Simulation summary

## AlSiTa<sub>4</sub> (I422)
r2SCAN-L results
electronic DOS in a window of about ±0.4 eV centered on the Fermi energy: 0.600 states/eV per atom

## BLaNi<sub>4</sub> (P6/mmm)
r²SCAN results
maximum phonon energy: 72 meV

## Cs2MgBr3Cl (Immm)
r2SCAN+rVV10 results
⟨q<sub>Bader</sub>⟩(Cs): 0.85 e
⟨q<sub>Bader</sub>⟩(Mg): 1.73 e
⟨q<sub>Bader</sub>⟩(Br): -0.84 e
⟨q<sub>Bader</sub>⟩(Cl): -0.89 e

## Ag<sub>2</sub>AlAu (C2/m)
r²SCAN results
C<sub>abs</sub>/V of a small sphere in water (400–700 nm): 20 μm²/μm³
C<sub>abs</sub>/V of a small sphere in water (700–1350 nm): 2.9 μm²/μm³

## AgTi<sub>2</sub>Zr (P4/mmm)
PBEsol results
lowest zone-center optical phonon frequency (negative if imaginary): 102.8 cm⁻¹
phonon-induced electrical resistivity parallel to the basal plane at 300 K: 35.10 uOhm cm
ρ<sub>c</sub> (phonon-limited, 300 K): 50.96 uOhm cm
electron-phonon mass enhancement parameter λ: 0.346
electronic mean free path at T = 300 K: 4.359 nm

## BiS<sub>2</sub>Sc (P2/c)
r2SCAN+rVV10 results
Bi 6s partial density of states at the Fermi level per eV per Bi atom: 0.027
Bi 6p partial density of states at the Fermi level per eV per Bi atom: 0.40
Sc 3d partial density of states at the Fermi level per eV per Sc atom: 0.025
S 3p partial density of states at the Fermi level per eV per S atom: 0.018

## SrIn2S4 (Fddd), Sn on In's site, site 32h at 0.12 0.25 0.49
r2SCAN+rVV10 with HSE06 band edges results
E(+/0) - E<sub>VBM</sub>: 2.42 eV
E<sub>CBM</sub> - E(+/0): 0.80 eV
E(0/-) - E<sub>VBM</sub>: 2.47 eV
E<sub>CBM</sub> - E(0/-): 0.75 eV

## Na<sub>3</sub>S<sub>6</sub>TiU<sub>2</sub> (C2/m)
r²SCAN results
occupied S 3p band centre relative to E<sub>F</sub>: -3.91 eV

## O<sub>8</sub>TiZr<sub>3</sub> (I-42m), F<sub>O</sub> defect, 8i Wyckoff site with reduced coordinates (0.21, 0.21, 0.16)
r2SCAN with HSE06 band edges results
remark: further charges may be stable
ZPL energy for hole capture by the 0 charge state: 4.15 eV
structural relaxation energy after a defect of charge 0 captures a hole: 0.90 eV
mean energy of the phonons coupled to hole capture by a centre of charge 0: 71 meV
HR factor S, lower limit (h⁺ capture, charge state 0): 12.7
classical barrier ΔE<sub>b</sub> for non-radiative hole capture in the 0 charge state: 2.94 eV
emission peak energy for radiative hole capture in charge state 0: 3.25 eV

## MoTa<sub>5</sub>W<sub>6</sub> (Immm)
r²SCAN results
mean Bader atomic volume of tantalum: 14.6 Å^3
mean Bader atomic volume of tungsten: 18.5 Å^3
mean Bader atomic volume of molybdenum: 15.5 Å^3

## AuGeSi (Amm2)
r²SCAN results
reflectance at 450 nm: 50 %
reflectance at 550 nm: 42 %
reflectance at 633 nm: 41 %
reflectance at 650 nm: 41 %

## AgSb<sub>2</sub>Y (P4/nmm)
PBEsol with spin–orbit coupling results
maximum phonon energy: 21 meV

## Nb<sub>2</sub>PdSn<sub>2</sub> (Pma2)
r²SCAN results
formation energy from the elements: -0.3 eV per atom

## PbSnMgTe3 (Imm2), +1% biaxial strain in the (100) plane
HSE06 results
lattice constant a: 4.394 angstrom
unit-cell parameter b: 6.407 angstrom
lattice parameter c: 13.43 angstrom
D<sub>calc</sub>: 6.437 g/cm^3
mean nearest-neighbour distance: 3.051 angstrom
shortest bond length from Sn to its first coordination sphere: 3.075 angstrom

## Cu<sub>4</sub>RhTa (F-43m)
LDA results
formation energy from the elements: -0.1 eV per atom

## 2H-tungsten(IV) telluride (P6<sub>3</sub>/mmc), isolated sheet, N = 2 layers
LDA results
conduction band minimum below the vacuum level: 3.9 eV

## BaLaPt4 (F-43m), face: (1 0 0)
r²SCAN results
weighted surface energy of the Wulff shape: 0.98 J/m2
Wulff area fraction of the main facet family: 42 %
equilibrium crystal shape (ECS) flatness: 1
equilibrium crystal shape (ECS) elongation: 1
sphericity of the Wulff shape: 0.96
energy of formation of a 5 nm nanocrystal: -0.823 eV per atom

## InNi<sub>4</sub>Pd (F-43m)
r²SCAN results
indium 5p occupation number per atom: 2.5
occupied In 5p band centre relative to E<sub>F</sub>: -4.07 eV

## In<sub>2</sub>Sr (P6<sub>3</sub>/mmc)
r²SCAN results
superconducting Tc (mu* = 0.10): 0.00 K
superconducting Tc (mu* = 0.16): 0.00 K

## Zn<sub>3</sub>Zr<sub>2</sub> (P4/mbm)
r²SCAN results
zirconium 4d occupation number per atom: 3.5
occupied Zr 4d band centre relative to E<sub>F</sub>: -1.59 eV
zinc 3d occupation number per atom: 9.9
occupied Zn 3d band centre relative to E<sub>F</sub>: -7.28 eV

## BaCaGeSe<sub>4</sub> (P2<sub>1</sub>/m)
r2SCAN+rVV10 results
m*<sub>h</sub>,b: 0.27 m_e
hole effective mass at 22° from [101]: 2.4 m_e
hole effective mass at 8° from [10−1]: 3.5 m_e

## C<sub>7</sub>H<sub>3</sub>ClN<sub>2</sub>O<sub>2</sub> (P-1), under 1.5 GPa
DSH results
calculated smallest direct gap: 5.253 eV

## Au<sub>2</sub>GeMg<sub>4</sub> (R-3m)
r²SCAN results
gold 5d occupation number per atom: 9.8
occupied Au 5d band centre relative to E<sub>F</sub>: -5.19 eV
germanium 4s occupation number per atom: 1.8
occupied Ge 4s band centre relative to E<sub>F</sub>: -8.48 eV
germanium 4p occupation number per atom: 4.0
occupied Ge 4p band centre relative to E<sub>F</sub>: -2.99 eV

## LaGa0.75Sc0.25O3/Ba0.5Sr0.5TiO3 on SrTiO3(001)
a dielectric-dependent hybrid with spin–orbit coupling results
hole barrier from LaGa<sub>0.75</sub>Sc<sub>0.25</sub>O<sub>3</sub> into Ba<sub>0.5</sub>Sr<sub>0.5</sub>TiO<sub>3</sub>: -0.328 eV
calculated band gap of LaGa<sub>0.75</sub>Sc<sub>0.25</sub>O<sub>3</sub>: 6.551 eV
calculated band gap of Ba<sub>0.5</sub>Sr<sub>0.5</sub>TiO<sub>3</sub>: 3.300 eV